DFT results

[r2SCAN+rVV10] amorphous GeSb2Te4 (remark: a learned potential made the glass): phonon heat capacity Cv(100 K) in the harmonic approximation = 0.176 J/g·K, phonon heat capacity Cv(150 K) in the harmonic approximation = 0.194 J/g·K, phonon heat capacity Cv(200 K) in the harmonic approximation = 0.201 J/g·K, phonon heat capacity Cv(250 K) in the harmonic approximation = 0.205 J/g·K, phonon heat capacity Cv(300 K) in the harmonic approximation = 0.207 J/g·K, phonon heat capacity Cv(400 K) in the harmonic approximation = 0.209 J/g·K
[HSE06] interstitial lithium at the interface of germanium grown on (001)-oriented silicon, 1.69 x 10^14 cm^-2: E_seg (from bulk Si) = -0.01 eV, E_seg (from bulk Ge) = -0.09 eV, solute energy difference (germanium interior minus silicon interior) = 0.08 eV
[r2SCAN] Pt12Rh2Ir (I4/m), P = 10 GPa: lattice constant a = 6.136 Å, cell length c = 11.61 Å, mass density = 20.81 g cm⁻³, average distance from each atom to its closest neighbor = 2.729 Å, min. Pt–1NN distance = 2.727 Å, distance from platinum to the furthest atom in its first coordination sphere = 2.784 Å
[r2SCAN] B2NP (P3m1), P = 4 GPa: lowest optical phonon frequency at Γ (imaginary shown as negative) = 285.2 cm^-1
[r2SCAN] PtRh4La2Sb3 (P-4m2): mass density = 9.92 g cm⁻³
[SevenNet-l3i5 (machine-learned potential)] RhAu2Fe (I-4m2), P = 4 GPa: volume per atom = 15.5 A^3/atom
[r2SCAN+U+rVV10] W2K4OCl10 (I4/mmm): nearest-neighbour W–O distance = 1.87 Å, nearest-neighbour W–Cl distance = 2.41 Å, nearest-neighbour K–Cl distance = 3.18 Å
[r2SCAN] Ir3NiSc2Si4 (P-4m2): optical dielectric constant (real part, 633 nm) = -5.2, Im(ε) at 633 nm = 13
[r2SCAN+rVV10 shifted to the HSE06 gap] TaRb2Te3 (P-1): refractive index n at 27° from [100] (λ = 589 nm) = 2.38, n (λ = 589 nm, E at 33° to b) = 2.49, principal refractive index at 589 nm (axis inclined 49° to c) = 2.73
[r2SCAN+rVV10 with HSE06 band edges] Si(110) with a CaS(100) overlayer, coincidence cell 2: VBO (CaS − Si) = -2.19 eV, CBO (CaS − Si) = 0.0876 eV
[r2SCAN] PuNi2Rb2S4 (C2/m): partial DOS of Ni 3d states at EF per eV and Ni atom = 0.59, partial DOS of Pu 6d states at EF per eV and Pu atom = 0.11, partial DOS of Pu 5f states at EF per eV and Pu atom = 1.78, partial DOS of S 3p states at EF per eV and S atom = 0.077
[r2SCAN] LaNb2Fe9 (R-3m): DOS at EF = 0.75 per eV per atom
[DD-r2SCANH with spin-orbit coupling] BeZnTe2 (I-42d): computed band gap Eg = 2.76 eV
[PBEsol] Zn3Pt4Sc2 (C2/m): optical reflectivity at a wavelength of 589 nm = 54.52 %, real part of the complex refractive index at 589 nm = 3.226, imaginary part of the refractive index at 589 nm = 3.243, real part of the complex refractive index at 193 nm = 1.558, imaginary part of the refractive index at 193 nm = 2.205
[r2SCAN] Rh7Mg4P6 (Im-3m): partial DOS of Rh 4d states at EF per eV and Rh atom = 0.34, partial DOS of P 3p states at EF per eV and P atom = 0.20
[r2SCAN+rVV10] SnGeTe2 (R3m), at 300 K: upper cut-off frequency enclosing 50% of the integrated spectral thermal conductivity κ(ω) = 40 cm^-1, upper cut-off frequency enclosing 90% of the integrated spectral thermal conductivity κ(ω) = 68 cm^-1
[r2SCAN] Sn4AgNi3Y2 (P-4m2): tin 5s occupation number per atom = 1.4, tin 5s band centre (filled states only, Fermi level at zero) = -8.01 eV, tin 5p occupation number per atom = 3.0, tin 5p band centre (filled states only, Fermi level at zero) = -3.23 eV
[r2SCAN] Ag2InAlO4 (P-3m1): electron effective mass = 0.40 m_e
[r2SCAN] ZnAg4Ca5 (P4/mmm): L* value = 83, redness (a*) = 2, CIE 1976 b* coordinate = 12, chroma C* = 13
[r2SCAN] Al2ZnMgSr (Imm2): elastic modulus c44 = 42.2 GPa, elastic modulus c55 = 40.7 GPa, elastic modulus c66 = 35.7 GPa
[r2SCAN] In2CuSc3 (P4/mmm): scandium 3d occupation number per atom = 1.9, scandium 3d band centre (filled states only, Fermi level at zero) = -1.75 eV, copper 3d occupation number per atom = 9.7, copper 3d band centre (filled states only, Fermi level at zero) = -3.40 eV, indium 5s occupation number per atom = 1.2, indium 5s band centre (filled states only, Fermi level at zero) = -6.01 eV
[HSE06] V10SrO15 (Cmce), under uniaxial strain of +2% in the [010] direction (remark: doubtful): magnetic moment per atom = 0.23 μB per atom
[r2SCAN] MoNbB2 (Amm2): volume per atom = 10.8 A^3/atom
[TM] FeB-type ZrGe: mean density of states in a window of roughly ±0.4 eV centred on EF = 0.320 states/eV per atom